First-principles data

Crystal & Space group & System & Functional & Remark & Electronic heat capacity coefficient γ [mJ/(mol K²)] \\
\hline
Hf1 Nb1 & P21/m & - & PBEsol+DMFT & - & 7.092 \\
pyrite PdSe2 & - & - & PBEsol+DMFT & - & 5.016 \\
Ga1 Ru1 Sr1 & P4/nmm & - & PBEsol+DMFT & - & 4.506 \\
Cr3 Hf2 N6 Zr1 & P-62m & at the lattice parameters of Hf2ZrMo3N6 & PBEsol+DMFT & - & 24.67 \\
Hf1 N4 Ti1 W2 & Pmm2 & - & PBEsol+DMFT & - & 10.488 \\
NiAu3 & P4/mmm & - & PBEsol+DMFT & - & 7.476 \\
RuCo2Al & - & (110) film, about 8 Å thick, with Ga for the outermost Al & PBEsol+DMFT & - & 84.56 \\
Nb1 P4 Ta2 W1 & P-6m2 & - & PBEsol+DMFT & - & 5.784 \\
Nb1 Pt1 Rh1 Zn1 & F222 & - & PBEsol+DMFT & - & 4.884 \\
Ba1 Co1 Mn1 P2 & I-4m2 & - & PBEsol+DMFT & - & 9.490 \\
Au1 In4 Pd5 & P4/mmm & +2% isotropic strain within the (100) plane & PBEsol+DMFT & - & 8.37 \\
Al1 Mo1 Ni2 & P4/mmm & strained +4.5% in shear between [110] and [001] & PBEsol+DMFT & - & 9.572 \\
Co3 Ir1 & P-6m2 & - & PBEsol+DMFT & - & 47.40 \\
Nb1 Si1 Y1 & P4/nmm & - & PBEsol+DMFT & - & 12.480 \\
N1 Nb1 Zr1 & P4/nmm & - & PBEsol+DMFT & doubtful: differences from other cells or methods may come from unequal k-meshes, smearings or other settings & 4.449 \\
ZrTiSi & P-62m & - & PBEsol+DMFT & - & 4.536 \\